1. ZrCoAu (#63): r²SCAN density of states at the Fermi level 0.43 per eV per atom
2. Ni2Pd2Zn3 (#166): r²SCAN density of states at the Fermi level 0.49 per eV per atom
3. GdSn2 (#63): r²SCAN density of states at the Fermi level 0.38 per eV per atom
4. Ba2Pt6SnGe (#12): r²SCAN density of states at the Fermi level 0.27 per eV per atom
5. Sr3Pt4Al4 (Cmcm): r²SCAN density of states at the Fermi level 0.48 per eV per atom
6. PtAu5 (#65): r²SCAN density of states at the Fermi level 0.34 per eV per atom
7. Ba3Pd2Ag4 (#12): r²SCAN density of states at the Fermi level 0.34 per eV per atom
8. Mg2MnCr3S8 (R-3m): r²SCAN density of states at the Fermi level 0.20 per eV per atom
9. Ni2HfSe3 (P21/m): r2SCAN+rVV10 density of states at the Fermi level 0.52 per eV per atom
10. CaMg6Cu6 (#71): r²SCAN density of states at the Fermi level 0.40 per eV per atom
11. Y2Cu2Au (#127): r²SCAN density of states at the Fermi level 0.78 per eV per atom
12. Ca3Ir4Sn4 (#217): r²SCAN density of states at the Fermi level 0.67 per eV per atom